Calculated properties

According to HSE06, Al6AsPS4 [C2/m] has a calculated band gap of 0.00 eV. At the r2SCAN level, the Sr-Sc-Ti-Pt compound SrScTiPt₂ [I-4m2] shows a states at the Fermi level of 0.68 per eV per atom. According to r²SCAN+DMFT at 600 K with a fixed double counting, the Zr-Ir-Al compound Zr₂IrAl₃ [R-3m] (double counting: fixed, bands: r2scan, kelvin: 600) has a magnetic ions' share of the states at the poorer edge of the gap by DMFT, taken as 0 if there is no gap or a wide band sets it of 0.00 %. According to r²SCAN+U, the iron platinum protactinium oxide FePtPaO₆ [P-31c] has a formation energy of -2.12 eV per atom. At the r2SCAN level, the tantalum ruthenium arsenide TaRuAs [F-43m] shows a bulk over shear modulus of 2.83, a longitudinal sound speed of 5.18 km/s, a transverse sound speed of 2.54 km/s, a mean sound speed of 2.85 km/s, a Debye temperature of 327 K and a minimum lattice thermal conductivity of 0.85 W/(m K). At the r2SCAN level, the lanthanum iron silicide La₃Fe₂Si₇ [Cmmm] shows a states at the Fermi level of 0.38 per eV per atom. At the r2SCAN level, BaCa2Pd2 [C2/m] shows a nearest neighbours (Ca–Pd) of 2.90 Å and a nearest neighbours (Ba–Pd) of 3.41 Å. According to HSE06, a neutral S monovacancy (VS) (site 1 of 3) in WMo₃S₆Te₂ [P-6m2] (36-atom supercell) (remark: doubtful: the moment doesn't fit the electron count, so bands are partly filled on this k-mesh) has a calculated gap between filled and empty levels of 0.000 eV, a net spin moment of the cell of 0.500 μB and a largest spin moment on one atom of 0.211 μB. At the r2SCAN level, Heusler FeCo₂Ge [Fm-3m] (+2.4% uniaxial deformation along [110], cell otherwise fixed) shows a lowest optical phonon at the zone centre (negative if imaginary) of 194.0 cm⁻¹. According to r2SCAN, the barium neodymium ruthenium oxide Ba₂NdRuO₆ [C2/m] (at 300 kelvin) has a median free path (heat carriers) of 2.7 nm, a median speed (heat carriers) of 2.1 km/s and a median lifetime (heat carriers) of 1.6 ps. At the r2SCAN level, RhNb₃(PO₄)₆ [R3] shows a mean Bader basin volume (Rh) of 11.7 Å³, a mean Bader basin volume (Nb) of 8.8 Å³, a mean Bader basin volume (P) of 2.8 Å³ and a mean Bader basin volume (O) of 16.1 Å³. According to r²SCAN+rVV10, the rubidium scandium neptunium telluride Rb₂ScNpTe₄ [P2/m] has a field gradient Vzz (Sc) of 0.50 ×10²¹ V/m², a field gradient's asymmetry (Sc) of 0.73, a quadrupole coupling size (Sc) of 2.66 MHz and a highest NQR line (Sc) of 0.538 MHz. According to r2SCAN, the copper titanium sulfide CuTi₄S₈ [F-43m] has a plasma energy of 2.1 eV, a root mean square Fermi speed of 0.27 ×10⁶ m/s, a coupling weighted logarithmic mean phonon energy of 21 meV, a coupling weighted root mean square phonon energy of 25 meV, a lambda times mean square phonon energy of 320 meV² and a phonon energy below which half of lambda lies of 26 meV. According to r²SCAN+U, Ni5Te2O12 [C2] has a volume of 11.3 Å³ per atom. According to r²SCAN+rVV10, P-4m2 AlInAs2(100) [zincblende (110)] on Pnma ScAlO3(100) has a work of separation of 0.77 J/m², a shortest distance across of 1.81 Å and an interface dipole of 1.69 eV. According to r2SCAN, the Rh-Be compound Rh₂Be₇ [Cmcm] has a unscreened plasma energy of free electrons of 4.90 eV, a least unscreened plasma energy over polarisations of 3.65 eV, a lowest plasmon of 21.59 eV, a plasmonic quality −ε1/ε2 at 633 nm of 0.19, a sunlight absorbed by an opaque piece of 39 % and a daylight through a 10 nm film of 27 %.